Computed values

With PBEsol, we obtain for a neutral In vacancy (next to 2 N) in In4NAs3 (P-4m2) (32-atom cell, from the pure elements) an energy of formation of 3.1 eV. With r2SCAN+SOC, we obtain for a neutral vacant palladium site (Va_Pd) (next to 4 Hf and 8 Pd) in HfPd5Cu2 (No. 12) (32-atom cell, chemical potentials of the pure elements) (remark: doubtful: it includes the strain energy of another functional's geometry) an energy of formation of 2.1 eV.